{"formula": "RbVF4·2H2O", "sg": "C2/c", "xc": "r²SCAN+U", "rigidity modulus [GPa]": 10.7, "Young's modulus (Y) [GPa]": 28.2, "negative ratio of transverse to axial strain": 0.31, "crystallographic density D_x [g cm⁻³]": 2.93, "bulk modulus B [GPa]": 23.2, "universal anisotropy index A^U": 0.74}
{"formula": "CaTe(100) (Fm3̄m) on WS₂(0001) (P6₃/mmc)", "xc": "r²SCAN+rVV10", "work of separation per unit area [J/m²]": 0.295, "shortest interatomic distance across the interface [Å]": 3.49, "interface dipole barrier [eV]": -0.0521}
{"formula": "Pb4As2S6ICl", "sg": "Pmn21", "xc": "r²SCAN+rVV10", "dE_g/dP [meV/GPa]": -74.9, "calculated band gap volume deformation potential [eV]": 2.04, "calculated direct-gap volume deformation potential a_V [eV]": 1.73, "bulk modulus B [GPa]": 27.2}
{"formula": "Br₃ClHgRb₂", "sg": "Immm, No. 71", "xc": "HSE", "calculated band gap [eV]": 2.0}